Mn3Sn (P63/mmc); optB86b-vdW; volume of the unit cell (8 atoms): 111.3 Å³; volume per atom: 13.91 Å³
CoNiSb6 (C2/m); PBEsol; cell volume V (Z = 4): 758.3 Å³
TiZr2S2Se4 (C2/m); LDA; unit cell volume (Z = 2): 389.2 Å³
Ta3O7F (Cmm2); r2SCAN; unit cell volume (22 atoms): 265.3 Å³
Mg2Al5In (C222); HSE06; volume of the conventional unit cell: 300.4 Å³; number of atoms in the cell: 16
AuNi2Sn (Fm-3m); r2SCAN+rVV10; conventional cell volume (16 atoms): 228.6 Å³; volume per atom: 14.29 Å³
SnSi7 (R3); PBEsol; conventional cell volume (hexagonal axes): 462.8 Å³; number of formula units Z: 3
ErNbRuOs (F-43m); r2SCAN; unit cell volume (Z = 4): 273.8 Å³